Computed values

Crystal & Space group & Theory & Result \\
\hline
RbCoNbSe$_{3}$ & P2$_{1}$/m & r2SCAN & E above hull 35 meV/atom; cohesive energy 4.20 eV/atom; theoretical density 5.35 g/cm³ \\
NaHgAlCl6 & C2 & r2SCAN+rVV10 & E above hull 60 meV/atom; cohesive energy 3.04 eV/atom; theoretical density 2.99 g/cm³; DFT+SOC formation energy -1.543 eV/atom \\